Simulation summary

Task: estimate the DFT (r2SCAN) result for Zr2MnGe2 (C2/m).
Answer: mean Bader charge (Zr) 1.33 e, mean Bader charge (Mn) 0.10 e and mean Bader charge (Ge) -1.38 e

Task: estimate the DFT (r2SCAN) result for trigonal Pd12Ba2P7 (P-3).
Answer: mean Bader charge (Ba) 1.26 e, mean Bader charge (Pd) -0.07 e and mean Bader charge (P) -0.24 e

Task: estimate the r²SCAN+rVV10 result for CsRb2InAs2 (Ibam).
Answer: mean Bader charge (Cs) 0.66 e, mean Bader charge (Rb) 0.74 e, mean Bader charge (In) 0.63 e and mean Bader charge (As) -1.38 e

Task: estimate the DFT (r2SCAN) result for LaNi2Pt (R-3m).
Answer: mean Bader charge (La) 1.54 e, mean Bader charge (Ni) -0.22 e and mean Bader charge (Pt) -1.10 e

Q: What does DFT (r2SCAN) give for cubic PaRhSr2O6 (Fm-3m)?
A: The mean Bader charge (Sr) is 1.65 e, the mean Bader charge (Rh) is 1.42 e, the mean Bader charge (Pa) is 2.81 e and the mean Bader charge (O) is -1.26 e.

Task: estimate the r²SCAN+rVV10 result for tetragonal LiFrAt2 (P4/nmm).
Answer: mean Bader charge (Fr) 0.81 e, mean Bader charge (Li) 0.89 e and mean Bader charge (At) -0.85 e

Q: What does DFT (r2SCAN) give for SnAs3 (Pmm2)?
A: The mean Bader charge (Sn) is 0.71 e and the mean Bader charge (As) is -0.24 e.

Task: estimate the DFT (r2SCAN) result for Sm2(CN2)NCl (Cmmm).
Answer: mean Bader charge (Sm) 2.02 e, mean Bader charge (C) 1.79 e, mean Bader charge (N) -1.67 e and mean Bader charge (Cl) -0.81 e

Q: What does r²SCAN+rVV10 give for Co2Se3S (C2/m)?
A: The mean Bader charge (Co) is 0.58 e, the mean Bader charge (Se) is -0.23 e and the mean Bader charge (S) is -0.47 e.

Q: What does DFT (r2SCAN) give for rhombohedral Pt3Ni (R-3m)?
A: The mean Bader charge (Ni) is 0.48 e and the mean Bader charge (Pt) is -0.16 e.

Q: What does DFT (r2SCAN) give for monoclinic Pt2Ni2Nb (C2/c)?
A: The mean Bader charge (Nb) is 1.52 e, the mean Bader charge (Ni) is 0.00 e and the mean Bader charge (Pt) is -0.76 e.

Q: What does DFT (r2SCAN) give for monoclinic SnCuYSe3 (P2_1/m)?
A: The mean Bader charge (Y) is 1.93 e, the mean Bader charge (Cu) is 0.31 e, the mean Bader charge (Sn) is 1.04 e and the mean Bader charge (Se) is -1.10 e.

Task: estimate the DFT (r2SCAN) result for AuGe(PO4)2 (C2/m).
Answer: mean Bader charge (Au) 1.11 e, mean Bader charge (Ge) 2.70 e, mean Bader charge (P) 3.90 e and mean Bader charge (O) -1.45 e

Q: What does r²SCAN+U give for monoclinic CoAgLiCl6 (C2/c)?
A: The mean Bader charge (Li) is 0.91 e, the mean Bader charge (Ag) is 0.91 e, the mean Bader charge (Co) is 1.29 e and the mean Bader charge (Cl) is -0.52 e.

Task: estimate the r²SCAN+rVV10 result for La2NiSb4 (P-4m2).
Answer: mean Bader charge (La) 1.52 e, mean Bader charge (Ni) -0.46 e and mean Bader charge (Sb) -0.64 e

Task: estimate the r²SCAN+rVV10 result for monoclinic BiYSe3 (P2_1/m).
Answer: mean Bader charge (Y) 1.96 e, mean Bader charge (Bi) 1.16 e and mean Bader charge (Se) -1.04 e

Task: estimate the DFT (r2SCAN) result for hexagonal Pt3Th7 (P6_3mc).
Answer: mean Bader charge (Th) 0.95 e and mean Bader charge (Pt) -2.22 e

Q: What does r²SCAN+rVV10 give for orthorhombic C7H8N4 (P2_12_12)?
A: The mean Bader charge (C) is 0.62 e, the mean Bader charge (H) is 0.11 e and the mean Bader charge (N) is -1.30 e.

Task: estimate the r²SCAN+rVV10 result for triclinic C13H13BrN2O4 (P-1).
Answer: mean Bader charge (C) 0.11 e, mean Bader charge (H) 0.15 e, mean Bader charge (O) -0.74 e, mean Bader charge (N) -0.17 e and mean Bader charge (Br) -0.08 e

Task: estimate the DFT (r2SCAN) result for monoclinic Al2Pd8Ti (C2/m).
Answer: mean Bader charge (Ti) 1.58 e, mean Bader charge (Pd) -0.68 e and mean Bader charge (Al) 1.92 e

Q: What does r²SCAN+U give for Ga2AlVO6 (C2/c)?
A: The mean Bader charge (Ga) is 1.95 e, the mean Bader charge (Al) is 2.60 e, the mean Bader charge (V) is 1.95 e and the mean Bader charge (O) is -1.41 e.

Task: estimate the DFT (r2SCAN) result for Ca2MgGeN (P4/mmm).
Answer: mean Bader charge (Ca) 1.37 e, mean Bader charge (Mg) 1.58 e, mean Bader charge (Ge) -2.08 e and mean Bader charge (N) -2.25 e

Q: What does DFT (r2SCAN) give for triclinic Ga2InMg8 (P-1)?
A: The mean Bader charge (Mg) is 1.04 e, the mean Bader charge (In) is -2.62 e and the mean Bader charge (Ga) is -2.86 e.

Q: What does r²SCAN+rVV10 give for CsKSn2Sb2 (P3m1)?
A: The mean Bader charge (Cs) is 0.69 e, the mean Bader charge (K) is 0.76 e, the mean Bader charge (Sn) is -0.01 e and the mean Bader charge (Sb) is -0.72 e.

Task: estimate the DFT (r2SCAN) result for tetragonal Al4Ra (I4/mmm).
Answer: mean Bader charge (Ra) 1.18 e and mean Bader charge (Al) -0.30 e

Q: What does r²SCAN+rVV10 give for cubic PbLi6I8 (Fm-3m)?
A: The mean Bader charge (Li) is 0.91 e, the mean Bader charge (Pb) is 0.96 e and the mean Bader charge (I) is -0.81 e.

Task: estimate the DFT (r2SCAN) result for orthorhombic MgO (magnesium oxide) (Ibam).
Answer: mean Bader charge (Mg) 1.74 e and mean Bader charge (O) -1.74 e

Q: What does DFT (r2SCAN) give for hexagonal SnCoSc3 (P6_3/mmc)?
A: The mean Bader charge (Sc) is 1.34 e, the mean Bader charge (Co) is -1.84 e and the mean Bader charge (Sn) is -2.17 e.

Task: estimate the r²SCAN+rVV10 result for orthorhombic Bi2Ba5Sb (Pbam).
Answer: mean Bader charge (Ba) 1.14 e, mean Bader charge (Bi) -1.88 e and mean Bader charge (Sb) -1.91 e

Task: estimate the DFT (r2SCAN) result for tetragonal InCoMn2N (P4/mmm).
Answer: mean Bader charge (Mn) 0.77 e, mean Bader charge (Co) 0.24 e, mean Bader charge (In) -0.23 e and mean Bader charge (N) -1.55 e

Task: estimate the r²SCAN+rVV10 result for monoclinic Pa2LiCs2Se6 (C2/m).
Answer: mean Bader charge (Cs) 0.80 e, mean Bader charge (Li) 0.91 e, mean Bader charge (Pa) 2.15 e and mean Bader charge (Se) -1.14 e

Task: estimate the DFT (r2SCAN) result for monoclinic RuHf2Si2 (C2/m).
Answer: mean Bader charge (Hf) 1.51 e, mean Bader charge (Ru) -1.44 e and mean Bader charge (Si) -0.79 e